DFT results

Formula	Space group	Theory	Result
NiSiY2	P21/m	DFT-r2SCAN	unit-cell volume 171.5 Å³; number of atoms in the cell 8
NbO6Pb2Zr	P4/mmm	MACE-MPA-0 (machine-learned potential)	conventional cell volume 143.8 Å³; number of formula units Z 1
CGeSiSn	Cm	DFT (LDA)	cell volume (Z = 4) 283.9 Å³; volume per atom 17.74 Å³
ClIO2Tb2	P4mm	optB86b-vdW	volume of the conventional unit cell (6 atoms) 122.9 Å³
KLaSiO4	Pnma	DFT-r2SCAN	cell volume (28 atoms) 451.4 Å³; volume per atom 16.12 Å³
BeS	P42/mnm	SevenNet-l3i5 (machine-learned potential)	conventional cell volume (8 atoms) 121.1 Å³
BrClCs2	Fm-3m	PET-OMAD-S (machine-learned potential)	cell volume 574.8 Å³; number of atoms in the cell 16
Cr2O11Ti4	P-1	r2SCAN+U	volume of the conventional unit cell (Z = 2) 350.9 Å³; volume per atom 10.32 Å³
Pb3Si5	C222	DFT-PBEsol	conventional cell volume (Z = 2) 341.9 Å³; volume per atom 21.37 Å³
Nb	Fd-3m	GFN1-xTB (tight binding)	cell volume V (24 atoms) 504.7 Å³
Cu4Ga4La3	Immm	DFT-r2SCAN	volume of the conventional unit cell 455.8 Å³; number of formula units Z 2
CrN6Nb4Zr	P3m1	PET-OMat-S (machine-learned potential)	unit cell volume (12 atoms) 130.0 Å³; volume per atom 10.83 Å³